{"compound": "hexagonal AgNbS2", "space_group": "P63mc", "method": "r²SCAN+rVV10", "total magnetic moment per atom [μB/atom]": 0.00}
{"compound": "cubic MoGe", "space_group": "P213", "method": "MACE-MPA-0 (machine-learned potential)", "average volume per atom [Å3/atom]": 15.7}
{"compound": "HZO (HfZrO4)", "space_group": "Pc", "system": "Ga-F pair (Ga_Hf–F_O), ordered mixed crystal", "method": "HSE06", "remark": "the host may rearrange around Ga_Hf(+1)", "pair binding energy for Fermi level at the host's own trapped hole's level (> 0 is attractive) [eV]": 0.06}
{"compound": "monoclinic SrCa3Hf4O12", "space_group": "Pm", "system": "La-for-Sr substitution (La_Sr)", "method": "r²SCAN with HSE06 band edges", "remark": "further charges may be stable", "number of singly occupied orbitals in the +1 charge state": 0.00, "number of singly occupied orbitals in the 0 charge state": 1}
{"compound": "tetragonal Mo8Fe", "space_group": "I4/mmm", "method": "r2SCAN", "E_f [eV/atom]": 0.07}
{"compound": "HfRuAl5", "space_group": "P4/mmm", "method": "r2SCAN", "imaginary part of the interband dielectric function at 3 eV": 12, "imaginary part of the interband dielectric function at 5 eV": 10}
{"compound": "rhombohedral LiSc2Cl6", "space_group": "R3", "method": "r2SCAN", "in-plane (ab) electron effective mass [m0]": 6.0, "electron effective mass along the c axis [m0]": 6.0}
{"compound": "Ti8SiC3", "space_group": "R-3m", "method": "r2SCAN", "cell parameter a [Å]": 6.186, "lattice constant c [Å]": 16.13, "ρ [g cm⁻³]": 4.167, "average nearest-neighbor distance [Å]": 2.138, "minimum first-shell coordination distance d_min of C [Å]": 2.107, "d_max from C to its first coordination shell [Å]": 2.157}
{"compound": "orthorhombic YB", "space_group": "Cmcm", "system": "neutral vacant B site (Vac_B), 36-atom supercell, B-rich conditions", "method": "PBEsol", "remark": "doubtful", "formation energy E_f [eV]": 2.45}
{"compound": "amorphous Hf54Ti46 oxide", "method": "r²SCAN+rVV10", "remark": "a learned potential made the glass", "constant-volume specific heat (harmonic approximation, 100 K) [J/(g K)]": 0.144, "constant-volume specific heat (harmonic approximation, 150 K) [J/(g K)]": 0.223, "constant-volume specific heat (harmonic approximation, 200 K) [J/(g K)]": 0.286, "constant-volume specific heat (harmonic approximation, 250 K) [J/(g K)]": 0.334, "constant-volume specific heat (harmonic approximation, 300 K) [J/(g K)]": 0.369, "constant-volume specific heat (harmonic approximation, 400 K) [J/(g K)]": 0.414}
{"compound": "monoclinic monobasic lead sulfate (Pb2O(SO4))", "space_group": "C2/m", "method": "r2SCAN", "vibrational Helmholtz free energy at 50 K [meV atom⁻¹]": 69, "vibrational Helmholtz free energy at 100 K [meV atom⁻¹]": 65, "vibrational Helmholtz free energy at 200 K [meV atom⁻¹]": 48, "vibrational Helmholtz free energy at 298 K [meV atom⁻¹]": 23, "vibrational Helmholtz free energy at 600 K [meV atom⁻¹]": -88, "vibrational Helmholtz free energy at 1000 K [meV atom⁻¹]": -288}
{"compound": "P63/m Si3N4(10-10) on R-3m Ba3As2O8(01-12)", "method": "r²SCAN+rVV10 with HSE06 band edges", "valence-band offset (Si3N4 minus Ba3As2O8) [eV]": 1.76, "conduction-band offset (Si3N4 minus Ba3As2O8) [eV]": 1.29}